First-principles data

## Li2HgSiS2Se2 [C2]
DFT (PBEsol) results
cell volume (16 atoms): 348.1 Å³

## Fe7Al3 [C2/m]
r2SCAN meta-GGA results
cell volume: 245.4 Å³
number of atoms in the cell: 20
volume per atom: 12.27 Å³

## MnP-type NiSi [Pnma]
r2SCAN meta-GGA results
cell volume: 95.28 Å³
number of atoms in the cell: 8

## PbSrNb2O6 [P4/mmm]
r2SCAN meta-GGA results
cell volume: 132.7 Å³
number of atoms in the cell: 10

## Au3Cu3Sn2 [R-3m]
MACE-MPA-0 (machine-learned potential) results
cell volume (hexagonal axes): 416.1 Å³
number of formula units Z: 3
volume per atom: 17.34 Å³

## KSrIr3Si3 [P4/nmm]
r2SCAN+rVV10 results
cell volume (16 atoms): 313.4 Å³
volume per atom: 19.59 Å³

## BaPbGa2Al2Se8 [P422]
r2SCAN meta-GGA results
cell volume: 390.8 Å³
number of formula units Z: 1

## α-SnO
DFT-LDA results
cell volume (Z = 2): 65.89 Å³

## LiPt2B2 [I4/mmm]
DFT (PBEsol) results
cell volume: 115.8 Å³
number of atoms in the cell: 10

## Ca2Ag3Au3Ga4 [Imm2]
vdW-DF3-opt2 results
cell volume (24 atoms): 468.2 Å³
volume per atom: 19.51 Å³

## trigonal Se [P3221]
rVV10 results
cell volume: 80.03 Å³
number of atoms in the cell: 3

## Sr2GeS4 [P21/m]
r2SCAN meta-GGA results
cell volume: 355.2 Å³
number of formula units Z: 2